When Ba$_2$OsBiO$_6$ [No. 148] (+0.75% uniaxial strain along [1-100]) is calculated with PBEsol (remark: not the ground state), the frequency of the lowest Γ-point optical mode (negative values denote imaginary frequencies) is 62.14 cm^-1. When MnAl$_2$ [No. 123] (on the lattice of MnGa2) is calculated with PBEsol, the frequency of the lowest Γ-point optical mode (negative values denote imaginary frequencies) is 218.7 cm^-1. We ran r2SCAN on La₃CuSnSe₇ [P6₃] (uniaxial strain ∥ [112̄0]: -4.5%) and found that its frequency of the lowest Γ-point optical mode (negative values denote imaginary frequencies) is 19.26 cm^-1. We ran PET-OMat-S (machine-learned potential) on LuMo$_2$Si$_2$ [No. 139] and found that its frequency of the lowest Γ-point optical mode (negative values denote imaginary frequencies) is 86.92 cm^-1. When Sc$_2$InAl$_2$N$_5$ [No. 12] is calculated with r2SCAN, the frequency of the lowest Γ-point optical mode (negative values denote imaginary frequencies) is 132.8 cm^-1, the orientationally averaged electronic relative permittivity ε$_r$,∞ is 7.040 and the static refractive index n(0) averaged over directions is 2.653. When gallium vanadate [No. 82] is calculated with r2SCAN, the frequency of the lowest Γ-point optical mode (negative values denote imaginary frequencies) is 83.29 cm^-1, the orientationally averaged electronic relative permittivity ε$_r$,∞ is 2.787, the static refractive index n(0) averaged over directions is 1.669 and the double refraction (n$_e$ − n$_o$) is 0.014. We ran r2SCAN on lanthanum ditelluride [No. 12] (+1.5% uniaxial strain along [100]) and found that its frequency of the lowest Γ-point optical mode (negative values denote imaginary frequencies) is 42.09 cm^-1, its orientationally averaged electronic relative permittivity ε$_r$,∞ is 10.87 and its static refractive index n(0) averaged over directions is 3.297. We ran MACE-MPA-0 (machine-learned potential) on indium tantalate [No. 65] and found that its frequency of the lowest Γ-point optical mode (negative values denote imaginary frequencies) is 53.18 cm^-1. When LiClF2 [C2/m] is calculated with PBEsol, the frequency of the lowest Γ-point optical mode (negative values denote imaginary frequencies) is 117.4 cm^-1, the orientationally averaged electronic relative permittivity ε$_r$,∞ is 2.802 and the static refractive index n(0) averaged over directions is 1.674. When BaLaCu$_2$Bi$_2$ [No. 164] is calculated with HSE06, the frequency of the lowest Γ-point optical mode (negative values denote imaginary frequencies) is 58.25 cm^-1. We ran r2SCAN on Mn$_2$Fe$_2$Ni [No. 107] (+0.5% uniaxial strain along [001]) and found that its frequency of the lowest Γ-point optical mode (negative values denote imaginary frequencies) is 103.0 cm^-1. We ran r2SCAN on GaAl4P5 [Imm2] and found that its frequency of the lowest Γ-point optical mode (negative values denote imaginary frequencies) is 97.54 cm^-1, its Tr(κ$_L$)/3 at 300 K is 44.17 W m⁻¹ K⁻¹ and its directionally averaged lattice thermal conductivity at 300 K without isotope scattering is 44.92 W m⁻¹ K⁻¹. We ran SevenNet-0 (machine-learned potential) on YPO4 [I41/amd] and found that its frequency of the lowest Γ-point optical mode (negative values denote imaginary frequencies) is -605.3 cm^-1. We ran r2SCAN on Y3Ag2Ga [P4/mmm] and found that its frequency of the lowest Γ-point optical mode (negative values denote imaginary frequencies) is 66.22 cm^-1. When Mo$_2$AlRh [No. 65] is calculated with HSE06, the frequency of the lowest Γ-point optical mode (negative values denote imaginary frequencies) is 80.59 cm^-1. We ran PBEsol on TaAgGe$_2$ [No. 129] and found that its frequency of the lowest Γ-point optical mode (negative values denote imaginary frequencies) is 43.97 cm^-1, its basal-plane resistivity due to electron-phonon scattering at 300 K is 42.59 μΩ-cm, its 300 K lattice-scattering resistivity along c is 78.57 μΩ-cm, its electron-phonon interaction constant lambda is 0.302 and its electron mean free path at 300 K is 7.676 nm. We ran r2SCAN on CdBePH [No. 156] and found that its frequency of the lowest Γ-point optical mode (negative values denote imaginary frequencies) is 73.76 cm^-1. We ran PET-OMAD-S (machine-learned potential) on Tl$_2$SCl$_6$ [No. 225] and found that its frequency of the lowest Γ-point optical mode (negative values denote imaginary frequencies) is 28.33 cm^-1. When HfTiSe$_2$Te$_2$ [No. 10] is calculated with rVV10, the frequency of the lowest Γ-point optical mode (negative values denote imaginary frequencies) is -91.57 cm^-1. When Pb$_3$Sn$_3$S$_4$Se$_2$ [No. 156] (+2% uniaxial strain along [0001]) is calculated with PET-OMat-S (machine-learned potential), the frequency of the lowest Γ-point optical mode (negative values denote imaginary frequencies) is 23.39 cm^-1. When NbWS$_2$Te$_2$ [No. 156] is calculated with r2SCAN+rVV10, the frequency of the lowest Γ-point optical mode (negative values denote imaginary frequencies) is 20.62 cm^-1. We ran HSE06 on BaLaPd$_2$Ga$_2$ [No. 164] and found that its frequency of the lowest Γ-point optical mode (negative values denote imaginary frequencies) is 51.70 cm^-1. We ran r2SCAN on stannite Cu2HgGeS4 [I-42m] (+1% biaxial strain in the (110) plane, other dimensions held) and found that its frequency of the lowest Γ-point optical mode (negative values denote imaginary frequencies) is 44.84 cm^-1. When In$_3$GaSe$_3$S [No. 160] is calculated with rev-vdW-DF2, the frequency of the lowest Γ-point optical mode (negative values denote imaginary frequencies) is 16.28 cm^-1. We ran LDA on LaFBr$_2$ [No. 194] and found that its frequency of the lowest Γ-point optical mode (negative values denote imaginary frequencies) is 18.99 cm^-1. When CaSnC$_2$O$_6$ [No. 148] is calculated with PBEsol, the frequency of the lowest Γ-point optical mode (negative values denote imaginary frequencies) is 29.56 cm^-1, the orientationally averaged electronic relative permittivity ε$_r$,∞ is 3.634, the static refractive index n(0) averaged over directions is 1.906 and the double refraction (n$_e$ − n$_o$) is -0.298. We ran WC on Pd$_3$Zn [No. 221] and found that its frequency of the lowest Γ-point optical mode (negative values denote imaginary frequencies) is 137.8 cm^-1.